DFT results

According to a learned potential, harmonic, on a structure that the potential relaxed and DFT didn't, tetragonal Cu2BeGeSe4 [I-42m] has an edge ratio ν_high/ν_low of the lowest-lying vibrational band gap predicted by an ML potential (1 for a gapless spectrum) of 1.09, a ZPE (MLIP) of 37.1 meV/atom and a harmonic lattice entropy at 298 K from ML force field phonons of 256.8 J/(mol K).
According to r²SCAN, orthorhombic Ca2Cu5Zn5 [Pmmm] has an energy above the convex hull of 4 meV/atom, an energy of cohesion of 2.80 eV atom⁻¹, a density of states at the Fermi level of 0.36 per eV per atom, a band-structure Sommerfeld coefficient γ_band of 10.1 mJ/(mol K²) and a ρ of 6.33 g/cm3.
At the r²SCAN level, orthorhombic CaLaNi2Pt6B2 [Cmmm] shows an energy above the convex hull of 109 meV/atom, an energy of cohesion of 5.82 eV atom⁻¹, a density of states at the Fermi level of 0.45 per eV per atom, a band-structure Sommerfeld coefficient γ_band of 12.6 mJ/(mol K²), a ρ of 13.11 g/cm3 and a spin-orbit-corrected formation energy per atom of -0.653 eV atom⁻¹.
At the r²SCAN level, Nb3PtC [Cmcm] shows an energy above the convex hull of 49 meV/atom, an energy of cohesion of 7.11 eV atom⁻¹, a density of states at the Fermi level of 0.72 per eV per atom, a band-structure Sommerfeld coefficient γ_band of 8.45 mJ/(mol K²), a ρ of 10.61 g/cm3 and a spin-orbit-corrected formation energy per atom of -0.592 eV atom⁻¹.